Computed values

SbAs3Te6 (P21/m), Te vacancy, site 2e at 0.57 0.25 0.9, in the growth that favours it most / r2SCAN+rVV10 with HSE06 band edges (remark: further charges may be stable) / formation energy with Fermi level in mid gap 1.28 eV
orthorhombic Sn2Ta (Fddd) / DFT-r2SCAN (remark: In frozen waves, with the same functional and other k-points, the mode nearest to the one at 37 cm⁻¹ lies at 51, so that frequency is doubtful) / highest mode slope 3.5 cm-1/GPa / highest mode Gruneisen parameter 1.86 / least Gruneisen parameter of modes from 50 cm-1 0.8 / bulk modulus 111 GPa
melt-quenched amorphous (SiO2)0.66(ZnO)0.34 / r2SCAN+rVV10 (remark: a learned potential made the glass) / harmonic heat capacity (500 K) 0.802 J/(g K) / harmonic heat capacity (600 K) 0.847 J/(g K)
FeCaSi2O6 hedenbergite / vdW-DF2 / spin moment of Fe 3.41 μB